Q: What does SCAN give for rocksalt lanthanum monoantimonide?
A: The volume of the unit cell (8 atoms) is 279.3 Å³.

Q: What does PET-OMat-S+D3(BJ) (machine-learned potential) give for CuLuNI (P3m1, No. 156)?
A: The conventional cell volume is 77.53 Å³ and the number of formula units Z is 1.

Q: What does DFT (r2SCAN) give for VMgNaO₄ (Cmcm, No. 63)?
A: The unit-cell volume is 331.3 Å³, the number of atoms in the cell is 28 and the volume per atom is 11.83 Å³.

Task: estimate the r2SCAN+rVV10 result for La₄N₃ (R3̄m, No. 166).
Answer: volume of the unit cell (hexagonal axes) 456.5 Å³ and number of atoms in the cell 21